Simulation summary

| Compound | Symmetry | Theory | Result |
|---|---|---|---|
| C₉H₄CoN₂O₄ | P2₁/c | r2SCAN+rVV10 | electron occupation of the 3d subshell per cobalt atom 7.2; centroid of the occupied Co 3d PDOS (E_VBM = 0) -1.94 eV; electron occupation of the 2p subshell per carbon atom 2.3; centroid of the occupied C 2p PDOS (E_VBM = 0) -5.70 eV; electron occupation of the 2p subshell per oxygen atom 4.7; centroid of the occupied O 2p PDOS (E_VBM = 0) -4.47 eV |
| Ga₉Cu₂Ca₃ | Immm | DFT (r2SCAN) | electron occupation of the 3d subshell per copper atom 9.7; copper 3d band centre (filled states only, Fermi level at zero) -3.47 eV; electron occupation of the 4s subshell per gallium atom 1.1; gallium 4s band centre (filled states only, Fermi level at zero) -6.85 eV; electron occupation of the 4p subshell per gallium atom 2.5; gallium 4p band centre (filled states only, Fermi level at zero) -3.40 eV |
| HfCr₂Sr₃O₉ | C2 | r2SCAN+U | electron occupation of the 3d subshell per chromium atom 3.9; centroid of the occupied Cr 3d PDOS (E_VBM = 0) -3.28 eV; electron occupation of the 5d subshell per hafnium atom 1.9; centroid of the occupied Hf 5d PDOS (E_VBM = 0) -3.72 eV; electron occupation of the 2p subshell per oxygen atom 5.1; centroid of the occupied O 2p PDOS (E_VBM = 0) -2.76 eV |
| Fe₂ScP₂ | I4/mmm | DFT (r2SCAN) | electron occupation of the 3d subshell per scandium atom 2.0; scandium 3d band centre (filled states only, Fermi level at zero) -2.84 eV; electron occupation of the 3d subshell per iron atom 7.1; iron 3d band centre (filled states only, Fermi level at zero) -2.18 eV; electron occupation of the 3p subshell per phosphorus atom 3.6; phosphorus 3p band centre (filled states only, Fermi level at zero) -5.48 eV |
| V₄GeC₂P | P6̄m2 | DFT (r2SCAN) | electron occupation of the 3d subshell per vanadium atom 3.9; vanadium 3d band centre (filled states only, Fermi level at zero) -2.99 eV; electron occupation of the 4s subshell per germanium atom 1.5; germanium 4s band centre (filled states only, Fermi level at zero) -9.15 eV; electron occupation of the 4p subshell per germanium atom 2.8; germanium 4p band centre (filled states only, Fermi level at zero) -3.82 eV |
| Zr3TiN4 | Pm-3m | DFT (r2SCAN) | electron occupation of the 4d subshell per zirconium atom 2.4; zirconium 4d band centre (filled states only, Fermi level at zero) -4.46 eV; electron occupation of the 3d subshell per titanium atom 2.5; titanium 3d band centre (filled states only, Fermi level at zero) -3.13 eV; electron occupation of the 2p subshell per nitrogen atom 4.2; nitrogen 2p band centre (filled states only, Fermi level at zero) -5.27 eV |
| Ca2Rh5GaGe2 | P4/mbm | DFT (r2SCAN) | electron occupation of the 4s subshell per germanium atom 1.4; germanium 4s band centre (filled states only, Fermi level at zero) -9.84 eV; electron occupation of the 4p subshell per germanium atom 2.8; germanium 4p band centre (filled states only, Fermi level at zero) -4.08 eV |
| Ga₃Ni₁₂Hf | P4/mmm | DFT (r2SCAN) | electron occupation of the 4p subshell per gallium atom 2.5; gallium 4p band centre (filled states only, Fermi level at zero) -4.33 eV |
| BaAgRu2O8 | C2/m | DFT (r2SCAN) | electron occupation of the 4d subshell per silver atom 9.6; silver 4d band centre (filled states only, Fermi level at zero) -2.89 eV; electron occupation of the 5p subshell per barium atom 5.9; barium 5p band centre (filled states only, Fermi level at zero) -12.47 eV; electron occupation of the 4d subshell per ruthenium atom 5.4; ruthenium 4d band centre (filled states only, Fermi level at zero) -6.34 eV |
| Ac4SbBr5 | C2/m | r2SCAN+rVV10 | electron occupation of the 6d subshell per actinium atom 2.0; actinium 6d band centre (filled states only, Fermi level at zero) -3.14 eV; electron occupation of the 5f subshell per actinium atom 0.3; actinium 5f band centre (filled states only, Fermi level at zero) -4.11 eV; electron occupation of the 5s subshell per antimony atom 1.3; antimony 5s band centre (filled states only, Fermi level at zero) -9.71 eV |
| Cm₂Sn₂O₇ | Fd3̄m | DFT (r2SCAN) | electron occupation of the 5p subshell per tin atom 0.9; centroid of the occupied Sn 5p PDOS (E_VBM = 0) -4.45 eV; electron occupation of the 2p subshell per oxygen atom 5.0; centroid of the occupied O 2p PDOS (E_VBM = 0) -3.00 eV |
| In₂Ba₄O₇ | Cmcm | r2SCAN+rVV10 | electron occupation of the 2p subshell per oxygen atom 5.2; centroid of the occupied O 2p PDOS (E_VBM = 0) -1.61 eV |
| CdC₅ONH₅Cl₂ | C2/c | r2SCAN+rVV10 | electron occupation of the 2p subshell per carbon atom 2.7; centroid of the occupied C 2p PDOS (E_VBM = 0) -5.03 eV; electron occupation of the 2p subshell per oxygen atom 4.8; centroid of the occupied O 2p PDOS (E_VBM = 0) -3.43 eV; electron occupation of the 3p subshell per chlorine atom 5.7; centroid of the occupied Cl 3p PDOS (E_VBM = 0) -1.71 eV |
| Zn4MnOS4 | Cm | DFT (r2SCAN) | electron occupation of the 3p subshell per sulfur atom 5.2; centroid of the occupied S 3p PDOS (E_VBM = 0) -2.80 eV |
| CoCu₇Sr₄Ba₄O₂₄ | Cm | DFT (r2SCAN) | electron occupation of the 2p subshell per oxygen atom 5.0; oxygen 2p band centre (filled states only, Fermi level at zero) -2.10 eV |
| PaIn₂PbCl₈ | P2/m | r2SCAN+rVV10 | electron occupation of the 6s subshell per lead atom 2.0; centroid of the occupied Pb 6s PDOS (E_VBM = 0) -8.15 eV; electron occupation of the 6p subshell per lead atom 1.1; electron occupation of the 5s subshell per indium atom 1.9; centroid of the occupied In 5s PDOS (E_VBM = 0) -2.94 eV; electron occupation of the 5p subshell per indium atom 0.7 |